Calculated properties

crystal; space group; functional; result
InRhTeO6; P-31c, No. 163; r2SCAN; "unit-cell volume 210.6 Å³; number of formula units Z 2"
ScMoN2; P6_3/mmc, No. 194; r2SCAN; unit-cell volume (Z = 2) 84.56 Å³
YAlN2; P4/mmm, No. 123; PET-OMat-S (machine-learned potential); "unit-cell volume 48.87 Å³; number of atoms in the cell 4"
Ba2ZrTiO6; Pmm2, No. 25; PBEsol; "unit-cell volume 137.4 Å³; number of formula units Z 1; volume per atom 13.74 Å³"
2H-WSe2; P63/mmc; GFN1-xTB (tight binding); "unit-cell volume 113.1 Å³; number of formula units Z 2"
Ca2AsH; P4/nmm, No. 129; HSE06; "unit-cell volume 160.4 Å³; number of formula units Z 2"
Sr2TiRuO6; Fm-3m, No. 225; PBEsol; unit-cell volume (Z = 4) 472.9 Å³
RbKCuBr4; P2_1/m, No. 11; r²SCAN+U+rVV10; "unit-cell volume 443.9 Å³; number of atoms in the cell 14"